{"compound": "HfGaAs", "space_group": "P4/nmm", "method": "PET-OMat-S (machine-learned potential)", "cell volume V (Z = 2) [Å³]": 114.6}
{"compound": "LiSbAs2", "space_group": "I-42d", "method": "HISS", "cell volume V (Z = 4) [Å³]": 415.3, "volume per atom [Å³]": 25.96}
{"compound": "Cu7Ru", "space_group": "Fm-3m", "method": "PET-OMat-S (machine-learned potential)", "cell volume V [Å³]": 390.9, "number of formula units Z": 4}
{"compound": "V3HfC2N2", "space_group": "P3m1", "method": "PBEsol", "cell volume V [Å³]": 77.51, "number of atoms in the cell": 8, "volume per atom [Å³]": 9.688}
{"compound": "SnCaO2", "space_group": "P4mm", "method": "PBEsol", "cell volume V [Å³]": 69.96, "number of atoms in the cell": 4, "volume per atom [Å³]": 17.49}
{"compound": "Al3Co2Rh", "space_group": "P4/mmm", "method": "PBEsol", "cell volume V (6 atoms) [Å³]": 71.44}
{"compound": "Co2Pu", "space_group": "Fd-3m", "method": "mBEEF", "remark": "doubtful", "cell volume V [Å³]": 351.0, "number of atoms in the cell": 24}
{"compound": "LaYO3", "space_group": "P3m1", "method": "SevenNet-0 (machine-learned potential)", "cell volume V [Å³]": 76.49, "number of formula units Z": 1}